Calculated properties

DD-RSH-CAM run on Sr2(NO3)(OH)3 (P-62m), lithium incorporated on the strontium sublattice (Li_{Sr}) (remark: further charges may be stable) finished: E(0/−) - E_VBM = 3.01 eV, E_CBM - E(0/−) = 4.52 eV
r2SCAN+rVV10 run on Zn2AuGaTe4 (I-42m) finished: modulus of elasticity in shear = 23.1 GPa, E-modulus = 60.7 GPa, Poisson's ratio = 0.32, calculated density = 6.55 g/cc, hydrostatic bulk modulus = 54.7 GPa, Ranganathan–Ostoja-Starzewski anisotropy index = 0.75
HSE run on GdSc2ZnN (P4/mmm) (remark: without LO-TO splitting) finished: ω_max(Γ) = 439 cm⁻¹
PET-OMat-S (machine-learned potential) run on Zr2MnVPt4 (Cmmm) finished: atomic volume = 16.2 Å3/atom
GGA-PBEsol run on Ba3ScFe2O9 (P-3m1) finished: enthalpy of formation = -2.38 eV per atom
r2SCAN+rVV10 run on HfS2 (R-3m) finished: mean linear CTE at 300 K = 9.6 ppm/K, average linear thermal expansion coefficient between 300 and 1000 K = 10.2 ppm/K, mean linear CTE at 300 K (full QHA) = 10.3 ppm/K, Grüneisen parameter γ at 300 K = 0.48, (∂P/∂T)_V at 300 K = 0.78 MPa/K, volumetric expansion from zero-point vibrations relative to the static lattice = 0.38 % of volume
r²SCAN run on Ca2Cu3ZnGa4 (P-4m2) finished: ratio of absorption cross-section to particle volume for a small sphere suspended in water at wavelengths of 400 to 700 nm = 28 μm²/μm³, ratio of absorption cross-section to particle volume for a small sphere suspended in water at wavelengths of 700 to 1350 nm = 4.1 μm²/μm³
GGA-PBEsol run on In3CuCl4 (I-42m) finished: electron effective mass = 0.75 m₀
HSE06 with spin–orbit coupling run on Nb9O21(PO4) (I-4), electrons finished: Seebeck coefficient at 300 K and a carrier concentration of 1e+18 cm⁻³ = -647 μV/K, Seebeck coefficient at 300 K and a carrier concentration of 1e+19 cm⁻³ = -449 μV/K, Seebeck coefficient at 300 K and a carrier concentration of 1e+20 cm⁻³ = -253 μV/K, Seebeck coefficient at 300 K and a carrier concentration of 1e+21 cm⁻³ = -72 μV/K
HSE run on wolframite-type GaTaO4, (001) surface plane, 9.9 Å thick layer finished: theoretical minimum direct energy gap = 4.577 eV
r2SCAN+rVV10 run on LaZn(100) (Pm-3m)/TaVO5(100) (Pnma) (remark: this method failed a lab check: work of separation) finished: interface separation energy = 2.54 J m⁻²
r²SCAN run on Nb5Pt4Zn (P4/mmm) finished: DOS(EF) = 0.52 per eV per atom
r2SCAN+rVV10 with HSE06 band edges run on BiSbTe3 (P2/m), tin incorporated on the bismuth sublattice (Sn_{Bi}), in the growth regime where the defect forms most readily finished: formation energy at the VBM for charge state 0 = 0.27 eV, formation energy at the VBM for charge state -1 = 0.28 eV
r2SCAN+U run on Cs2RbPuO5 (Immm) finished: electron occupation of the 5f subshell per plutonium atom = 4.8, mean energy of the filled plutonium 5f states measured from the valence band edge = -1.81 eV, electron occupation of the 2p subshell per oxygen atom = 4.7, mean energy of the filled oxygen 2p states measured from the valence band edge = -1.92 eV
r2SCAN+rVV10 with HSE06 band edges run on Cr2O3(10-11) (R-3c)/HfGeO4(001) (I41/a) finished: valence band offset ΔEv (positive if lower in HfGeO4) = 1.73 eV, conduction band offset ΔEc (positive if lower in HfGeO4) = 0.03 eV
r2SCAN+rVV10 run on TbVO4(100) (I41/amd)/HfGeO4(112) (I41/a) finished: interface separation energy = 1.77 J m⁻², minimum interfacial distance = 1.80 Å, interfacial dipole = -0.362 eV
r²SCAN run on MnRhAl2 (P4/mmm) finished: μ0M = 0.56 T, spin polarization ratio at the Fermi level = -14 %
PBE0 run on zinc blende CdSe (F-43m) finished: theoretical smallest direct gap = 2.08 eV; vs experiment: band gap = 1.7 eV (zincblende, 300 K)
r2SCAN+rVV10 shifted to the HSE06 gap run on Li2Tl2NpSe4 (C2/m) finished: theoretical absorption threshold measured from the band-gap energy = 0.62 eV, threshold energy for direct absorption of 10 per micrometer = 2.55 eV, α at 589 nm (direct transitions only) = 0.00 per μm, limiting efficiency of a 0.5-micrometre-thick solar cell based on the direct absorption spectrum = 12.5 %
HSE run on Sr4BiSbBr2 (P21/m), 2/2 SL finished: calculated density = 4.612 g/cc, mean nearest-neighbour distance = 3.295 Å, a = 9.330 Å, length of lattice vector b = 4.833 Å, cell parameter along the c axis = 13.45 Å, interaxial angle β in the conventional cell = 92.94 degrees
LC-ωPBE run on ZnAl2GeN4 (Pm) finished: theoretical VBM–CBM gap = 8.43 eV
r2SCAN+rVV10 with HSE06 band edges run on ML SnS in contact with HfSiS (remark: this method failed a lab check: a barrier's change between two contacts, against spectra) finished: n-type SBH = 1.58 eV, p-type SBH = 0.562 eV
r2SCAN+rVV10 run on ordered Ba0.5Ca0.5Se (P4/nmm) finished: E_hull = 78 meV/atom, cohesive energy = 4.75 eV per atom, calculated density = 4.44 g/cc
r²SCAN run on RhSn3 (Cmce) finished: ε2^inter(3 eV) = 19, ε2^inter(5 eV) = 8.9
r²SCAN run on VMoFe2 (P4/mmm) finished: electron occupation of the 3d subshell per vanadium atom = 3.9, mean energy of the filled vanadium 3d states measured from the Fermi level = -2.20 eV, electron occupation of the 4d subshell per molybdenum atom = 5.4, mean energy of the filled molybdenum 4d states measured from the Fermi level = -2.43 eV, electron occupation of the 3d subshell per iron atom = 6.7, mean energy of the filled iron 3d states measured from the Fermi level = -2.86 eV
r²SCAN run on Ca5Al2 (Ibam) finished: real dielectric function ε1(633 nm) = -6.6, imaginary relative permittivity (2nk) at 633 nm = 14
r2SCAN+rVV10 run on Bi4In2S9 (P-3c1), at 300 K finished: phonon thermal conductivity along the a axis = 1.2 W/m·K, phonon thermal conductivity along b = 1.2 W/m·K, κ_lat (c axis) = 1.4 W/m·K
r2SCAN+U run on NiTa2O6 (P321) finished: net spin moment = 0.00 Bohr magnetons per atom
G0W0 from r2SCAN (with r2SCAN's spin-orbit coupling added) run on BeAl2GeN4 (Pc) finished: theoretical G0W0+SOC direct band gap = 5.93 eV, smallest vertical gap minus band gap by single-shot GW including spin-orbit effects = 0.00 eV
BEEF-vdW run on NbMoPtAl5 (Pmm2) finished: atomic volume = 15.6 Å3/atom
r2SCAN+U run on Ba4FeRuO8 (Cmmm), (010) surface, ending in Ba2O2 over FeRuO4 finished: isotropic part of the surface stress tensor (positive for tension) = 1.3 N/m
r²SCAN run on BaZn2Sn2 (I4/mmm) finished: Ba 5d partial density of states at the Fermi level per eV per Ba atom = 0.18, Zn 3d partial density of states at the Fermi level per eV per Zn atom = 0.007, Sn 5s partial density of states at the Fermi level per eV per Sn atom = 0.016, Sn 5p partial density of states at the Fermi level per eV per Sn atom = 0.30